Compound; Functional; Remark; Result
Au(111) deposited on WC-terminated W₂C(110) (ζ-Fe2N type); r²SCAN+rVV10; -; "separation work 2.77 J m⁻²; min(W_sep, 2γ_metal) 2.45 J m⁻²; equilibrium wetting angle θeq 0 °; interfacial spacing d 1.73 Å"
film of trigonal Ni₂In₃(011̄1) on face-centered cubic Au(100), lattice match 3; r²SCAN+rVV10; -; "ideal work of separation (W_sep) 2.22 J m⁻²; minimum atom–atom distance between film and substrate 2.54 Å; work function difference (Ni₂In₃ minus Au) -0.882 eV"
film of B1 ErAs(100) on hexagonal SrPd₅(101̄0); r²SCAN+rVV10; -; "ideal work of separation (W_sep) 2.24 J m⁻²; minimum atom–atom distance between film and substrate 2.37 Å; work function difference (ErAs minus SrPd₅) -1.27 eV"
P21 HfZrO4(001) [ferroelectric hafnia (100)] on F-43m BN(100); r²SCAN+rVV10; -; "ideal work of separation (W_sep) 4.79 J m⁻²; minimum atom–atom distance between film and substrate 1.54 Å; interfacial dipole -3.31 eV"
film of Cu3Au-type NbIr₃(110) on hexagonal BN(0001); r²SCAN+rVV10; this method failed a lab check: work of separation; ideal work of separation (W_sep) 0.793 J m⁻²
film of trigonal Hf₂N₂S(0001) on t-ZrO₂(101); r²SCAN+rVV10; -; "ideal work of separation (W_sep) 3.11 J m⁻²; minimum atom–atom distance between film and substrate 2.03 Å; interfacial dipole -0.04 eV"
film of hexagonal Sm(0001) on cubic YPt₃(111); r²SCAN+rVV10; -; "ideal work of separation (W_sep) 3.49 J m⁻²; minimum atom–atom distance between film and substrate 2.67 Å; work function difference (Sm minus YPt₃) -1.12 eV"
film of GdFeO3-type SrRuO₃(100) on orthorhombic GdScO₃(100); r²SCAN+rVV10; this method failed a lab check: work of separation; ideal work of separation (W_sep) 3.19 J m⁻²
film of trigonal SnSe₂(0001) on cubic Ar(111); r²SCAN+rVV10; -; "ideal work of separation (W_sep) 0.150 J m⁻²; minimum atom–atom distance between film and substrate 4.09 Å; interfacial dipole 0.0772 eV"
P42/mnm CrO2(100) on I4/mmm SnF4(001); r²SCAN+rVV10; this method failed a lab check: work of separation; ideal work of separation (W_sep) 0.65 J m⁻²
P63/mmc PdTe(10-10) on P42/mnm MoO2(100), fit 2; r²SCAN+rVV10; -; "ideal work of separation (W_sep) 0.294 J m⁻²; minimum atom–atom distance between film and substrate 2.79 Å; work function difference (PdTe minus MoO₂) -1.16 eV"
film of monoclinic Mg₃P₂O₈(011) on tetragonal BaTiO₃(210); r²SCAN+rVV10; -; "ideal work of separation (W_sep) 0.91 J m⁻²; minimum atom–atom distance between film and substrate 1.93 Å; interfacial dipole 1.57 eV"
I-42d CuAlS2(101) on I-42d ZnGeP2(101), fit 2; r²SCAN+rVV10; -; "ideal work of adhesion 1.20 J m⁻²; d_min across the interface 2.19 Å"
film of NaCl-type PaN(111) on fcc Cu(100), lattice match 2; r²SCAN+rVV10; -; "ideal work of separation (W_sep) 3.28 J m⁻²; minimum atom–atom distance between film and substrate 2.71 Å; work function difference (PaN minus Cu) -1.33 eV"
film of InSe(0001) [P6̄m2] on triclinic Bi₄O₇(010); r²SCAN+rVV10; -; "ideal work of separation (W_sep) 0.210 J m⁻²; minimum atom–atom distance between film and substrate 3.56 Å; interfacial dipole 0.0582 eV"
film of hexagonal Ti₂InN(101̄0) on cubic BaS(100); r²SCAN+rVV10; this method failed a lab check: work of separation; ideal work of separation (W_sep) 0.432 J m⁻²
film of cubic Li₂Se(110) on tetragonal AgInS₂(101); r²SCAN+rVV10; -; "ideal work of separation (W_sep) 0.601 J m⁻²; minimum atom–atom distance between film and substrate 2.35 Å; interfacial dipole -0.972 eV"
Fm-3m Au(100) on Fm-3m NaBr(100); r²SCAN+rVV10; this method failed a lab check: work of separation; ideal work of separation (W_sep) 0.474 J m⁻²
film of cubic ScAl₃(110) on cubic CdTe(110); r²SCAN+rVV10; this method failed a lab check: work of separation; ideal work of separation (W_sep) 1.11 J m⁻²
F-43m ZnSe(110) on R-3m LaCuO2(01-12), fit 2; r²SCAN+rVV10; -; "ideal work of separation (W_sep) 0.550 J m⁻²; minimum atom–atom distance between film and substrate 1.95 Å; interfacial dipole 0.952 eV"
film of C54 RuAl₂(001) on hexagonal WS₂(0001); r²SCAN+rVV10; -; "ideal work of separation (W_sep) 0.672 J m⁻²; minimum atom–atom distance between film and substrate 2.42 Å; interfacial dipole -0.0634 eV"
Sb(0001) deposited on VSi₂(0001) (C40 type); r²SCAN+rVV10; -; "separation work 1.26 J m⁻²; equilibrium wetting angle θeq 0 °; interfacial spacing d 2.27 Å"
film of rhombohedral Bi₄Se₃(0001) on monoclinic AlGa₃N₄(010) [wurtzite (11-20)]; r²SCAN+rVV10; this method failed a lab check: work of separation; ideal work of separation (W_sep) 0.554 J m⁻²
P63/mmc MoTe2(0001) on F-43m BeSe(111)A; r²SCAN+rVV10; -; "ideal work of separation (W_sep) 0.402 J m⁻²; minimum atom–atom distance between film and substrate 2.85 Å; interfacial dipole -0.658 eV"